DFT results

Formula	Functional	Remark	Result	measured
K2SiF6(110) [Fm-3m] on top of La2Hf2O7(110) [Fd-3m]	r2SCAN+rVV10 with HSE06 band edges	-	valence band offset ΔEv (positive if lower in La2Hf2O7) -3.66 eV; conduction band offset ΔEc (positive if lower in La2Hf2O7) 0.64 eV	-
I41/amd In2S3(001) on P-4m2 InGaP2(001) [zincblende (100)]	r2SCAN+rVV10 with HSE06 band edges	-	valence band offset ΔEv (positive if lower in InGaP2) -0.27 eV; conduction band offset ΔEc (positive if lower in InGaP2) -0.12 eV	-
GaAs(111)B [F-43m] on top of RuGa2(001) [Fddd]	r2SCAN+rVV10 with HSE06 band edges	-	valence band offset ΔEv (positive if lower in RuGa2) -0.79 eV; conduction band offset ΔEc (positive if lower in RuGa2) -0.07 eV	-
F-43m ZnTe(100) on F-43m CuI(100), fit 2	r2SCAN+rVV10 with dielectric-dependent hybrid r2SCAN band edges	not checked against measurements	valence band offset ΔEv (positive if lower in CuI) -0.35 eV; conduction band offset ΔEc (positive if lower in CuI) -0.98 eV	-
CaHCl(001) [P4/nmm] on top of PrScO3(100) [Pnma]	r2SCAN+rVV10 with HSE06 band edges	4f levels left out	valence band offset ΔEv (positive if lower in PrScO3) 0.0743 eV; conduction band offset ΔEc (positive if lower in PrScO3) -1.07 eV	-
Al2O3(100) [C2/m] on top of PrScO3(101) [Pnma]	r2SCAN+rVV10 with HSE06 band edges	4f levels left out	valence band offset ΔEv (positive if lower in PrScO3) -0.55 eV; conduction band offset ΔEc (positive if lower in PrScO3) 0.02 eV	-
RuSb2(010) [Pnnm] on top of CdS(110) [F-43m]	r2SCAN+rVV10 with HSE06 band edges	-	valence band offset ΔEv (positive if lower in CdS) 1.18 eV; conduction band offset ΔEc (positive if lower in CdS) -0.411 eV	-
CdTe(110) [F-43m] on top of Na2Se(110) [Fm-3m]	r2SCAN+rVV10 with HSE06 band edges	-	valence band offset ΔEv (positive if lower in Na2Se) 1.16 eV; conduction band offset ΔEc (positive if lower in Na2Se) -0.49 eV	-
MoSe2(0001) [P6_3/mmc] on top of LiAlSi(110) [F-43m]	r2SCAN+rVV10 with HSE06 band edges	-	valence band offset ΔEv (positive if lower in LiAlSi) -0.970 eV; conduction band offset ΔEc (positive if lower in LiAlSi) -0.0318 eV	-
NaI(110) [Fm-3m] on top of KBiS2(10-14) [R-3m]	r2SCAN+rVV10 with HSE06 band edges	-	valence band offset ΔEv (positive if lower in KBiS2) -0.501 eV; conduction band offset ΔEc (positive if lower in KBiS2) 2.27 eV	-
Fm-3m LaN(100) on F-43m AlSb(110)	r2SCAN+rVV10 with HSE06 band edges	-	valence band offset ΔEv (positive if lower in AlSb) -0.32 eV; conduction band offset ΔEc (positive if lower in AlSb) -1.23 eV	-
Bi2O3(010) [P2_1/c] on top of MoSe2(0001) [P6_3/mmc]	r2SCAN+rVV10 with HSE06 band edges	-	valence band offset ΔEv (positive if lower in MoSe2) -0.475 eV	-
Ge2Sb2Te5(0001) [P-3m1] on top of Bi2Te3(0001) [R-3m]	r2SCAN+rVV10 with HSE06 band edges	-	valence band offset ΔEv (positive if lower in Bi2Te3) 0.550 eV; conduction band offset ΔEc (positive if lower in Bi2Te3) 0.621 eV	-
AlP(110) [F-43m] on top of InSb(110) [F-43m]	r2SCAN+rVV10 with HSE06 band edges	-	valence band offset ΔEv (positive if lower in InSb) -0.97 eV; conduction band offset ΔEc (positive if lower in InSb) 1.21 eV	-
SiO2(10-10) [P3_221] on top of TaON(100) [P2_1/c]	r2SCAN+rVV10 with HSE06 band edges	-	valence band offset ΔEv (positive if lower in TaON) -2.04 eV; conduction band offset ΔEc (positive if lower in TaON) 2.75 eV	-
BaH2(011) [Pnma] on top of Ba3As2O8(01-15) [R-3m]	r2SCAN+rVV10 with HSE06 band edges	-	valence band offset ΔEv (positive if lower in Ba3As2O8) 2.45 eV	-
SiO2(101) [I-42d] on top of GaN(110) [F-43m]	r2SCAN+rVV10 with HSE06 band edges	-	valence band offset ΔEv (positive if lower in GaN) -1.92 eV; conduction band offset ΔEc (positive if lower in GaN) 2.90 eV	the interface of GaN with SiO2: valence band offset = 2 eV (GaN's edge is the higher, plasma oxidation of Si, XPS), conduction band offset = 3.6 eV (SiO2's edge is the higher, MBE film, in situ XPS/UPS)
RbO(011) [Immm] on top of NaHoS2(0001) [R-3m]	r2SCAN+rVV10 with HSE06 band edges	4f levels left out	valence band offset ΔEv (positive if lower in NaHoS2) 0.97 eV; conduction band offset ΔEc (positive if lower in NaHoS2) 1.36 eV	-
R-3m RbSmO2(0001) on Fm-3m NaBr(100)	r2SCAN+rVV10 with HSE06 band edges	4f levels left out	valence band offset ΔEv (positive if lower in NaBr) 4.46 eV; conduction band offset ΔEc (positive if lower in NaBr) 4.00 eV	-
AlNbO4(001) [C2/m] on top of CuSbS2(001) [Pnma]	r2SCAN+rVV10 with HSE06 band edges	-	valence band offset ΔEv (positive if lower in CuSbS2) -3.49 eV; conduction band offset ΔEc (positive if lower in CuSbS2) -0.01 eV	-
InI(010) [Cmcm] on top of Ca3PN(100) [Pm-3m]	r2SCAN+rVV10 with HSE06 band edges	-	valence band offset ΔEv (positive if lower in Ca3PN) -0.513 eV; conduction band offset ΔEc (positive if lower in Ca3PN) -0.716 eV	-
GdScO3(100) [Pnma] on top of SrTiO3(110) [Pm-3m]	r2SCAN+rVV10 with HSE06 band edges	4f levels left out	valence band offset ΔEv (positive if lower in SrTiO3) -0.21 eV; conduction band offset ΔEc (positive if lower in SrTiO3) 2.74 eV	-
InAs(100) [F-43m] on top of PbS(100) [Fm-3m]	r2SCAN+rVV10 with HSE06 band edges	-	valence band offset ΔEv (positive if lower in PbS) 0.198 eV	-
BaWO4(101) [I4_1/a] on top of Si3N4(11-20) [P6_3/m]	r2SCAN+rVV10 with HSE06 band edges	-	valence band offset ΔEv (positive if lower in Si3N4) -2.90 eV; conduction band offset ΔEc (positive if lower in Si3N4) -2.48 eV	-